Calculations on a neutral Se vacancy defect (next to 3 Mo) in Mo₃ReS₄Se₄ [#25] (cell size N_atoms = 24) with r²SCAN+D3(BJ) yield an average DOS within approximately ±0.4 eV of the Fermi level of 0.320 states/eV per atom.

With r²SCAN+rVV10, we obtain for a neutral Cu vacancy defect in Heusler Ni₂CuSb (cell size N_atoms = 32) an average DOS within approximately ±0.4 eV of the Fermi level of 0.508 states/eV per atom.

With HSE06 hybrid DFT, we obtain for Ba₃Lu₂O₇ [#139] an average DOS within approximately ±0.4 eV of the Fermi level of 0.677 states/eV per atom, a modulus of rigidity (Hill average) of 41.55 GPa, an E_VRH of 109.2 GPa, an elastic constant C11 of 177.3 GPa, an elastic constant C12 of 52.11 GPa and an elastic constant C13 of 62.86 GPa.

With HSEsol, we obtain for W incorporated on the Cr sublattice in chrome carbide [#167] (1-in-24 replacement) an average DOS within approximately ±0.4 eV of the Fermi level of 0.670 states/eV per atom.

With r²SCAN-L, we obtain for ZrTi₂PtSi₄ [#6] an average DOS within approximately ±0.4 eV of the Fermi level of 0.572 states/eV per atom.

With r2SCAN meta-GGA, we obtain for CaPd₃Au₂ [#191] an average DOS within approximately ±0.4 eV of the Fermi level of 0.513 states/eV per atom.

Calculations on Pd incorporated on the Si sublattice in titanium disilicide [#153] (1-in-18 replacement) with r2SCAN meta-GGA yield an average DOS within approximately ±0.4 eV of the Fermi level of 0.472 states/eV per atom.

With BEEF-vdW, we obtain for Ta2W2Se7Te [Pm] an average DOS within approximately ±0.4 eV of the Fermi level of 0.476 states/eV per atom.

With r²SCAN+rVV10, we obtain for HfMo₂S₈ [#12] an average DOS within approximately ±0.4 eV of the Fermi level of 0.181 states/eV per atom.

With r²SCAN+rVV10, we obtain for BaNi₂Pb₂O₇ [#139] (fixed BaNi₂Sn₂O₇ cell) an average DOS within approximately ±0.4 eV of the Fermi level of 0.057 states/eV per atom, a DOS spin polarization near EF of 67.68 % and a highest spin moment of any atom of 1.677 μB.

Calculations on CrRh₇ [#225] with optPBE-vdW yield an average DOS within approximately ±0.4 eV of the Fermi level of 1.202 states/eV per atom, a DOS spin polarization near EF of 15.76 % and a highest spin moment of any atom of 2.274 μB.

Calculations on MoFe₃ [#63] with TM yield an average DOS within approximately ±0.4 eV of the Fermi level of 0.883 states/eV per atom, a DOS spin polarization near EF of 22.85 % and a highest spin moment of any atom of 2.536 μB.

With HSE06 hybrid DFT, we obtain for Ti incorporated on the W sublattice in tungsten diboride [#166] (25% Ti-doped) an average DOS within approximately ±0.4 eV of the Fermi level of 0.209 states/eV per atom.

Calculations on Sb incorporated on the Cu sublattice in copper(II) oxide [#131] (1-in-16 replacement) with r²SCAN+rVV10 (remark: doubtful: the cells may be in different spin or electronic states, so their differences needn't come from the stated change) yield an average DOS within approximately ±0.4 eV of the Fermi level of 0.585 states/eV per atom.

Calculations on LaFeAl₁₁ [#2] with r²SCAN-L yield an average DOS within approximately ±0.4 eV of the Fermi level of 0.461 states/eV per atom.

Calculations on Zr₂CrWTa₄C₈ [#2] ((001) biaxial strain, ε = -1.5%) with r2SCAN meta-GGA yield an average DOS within approximately ±0.4 eV of the Fermi level of 0.285 states/eV per atom, a DOS spin polarization near EF of -3.22 %, a highest spin moment of any atom of 2.309 μB, an elastic strain energy of 10.38 meV/atom and a mean in-plane stress σ∥ (positive = tensile) of -10.06 GPa.

With r²SCAN+D3(BJ)-ATM, we obtain for Hf₂CSn [#166] an average DOS within approximately ±0.4 eV of the Fermi level of 0.427 states/eV per atom.

With HSE06 hybrid DFT, we obtain for Pb4GeCSn2 [R3m] an average DOS within approximately ±0.4 eV of the Fermi level of 0.260 states/eV per atom and a maximum zone-centre vibrational frequency of the computational cell of 602.6 cm⁻¹.

Calculations on C14 TiCr₂ with rMS-RPBEl yield an average DOS within approximately ±0.4 eV of the Fermi level of 0.738 states/eV per atom.

With SOGGA, we obtain for W₆Co₃NiAl₆ [#174] an average DOS within approximately ±0.4 eV of the Fermi level of 0.750 states/eV per atom.

With optB88-vdW, we obtain for Nb incorporated on the Pt sublattice (site 1 of 2) in SnPt₃Se₈ [#164] (1-in-9 replacement) an average DOS within approximately ±0.4 eV of the Fermi level of 0.216 states/eV per atom.

With r²SCAN+SOC, we obtain for W incorporated on the Hf sublattice in HfZrCTe [#164] (1-in-8 replacement) an average DOS within approximately ±0.4 eV of the Fermi level of 0.279 states/eV per atom.

Calculations on a neutral Ag-on-Sr antisite (next to 3 Ag) in Sr7Pd2Ag2 [Imm2] (33-atom cell) with HSE06 hybrid DFT yield an average DOS within approximately ±0.4 eV of the Fermi level of 0.480 states/eV per atom.

Calculations on Ni incorporated on the Ag sublattice (5-fold site) in Sr₂PdAg₃Sb₄ [#115] (16.7% Ni-doped) with HSE06 hybrid DFT yield an average DOS within approximately ±0.4 eV of the Fermi level of 0.323 states/eV per atom.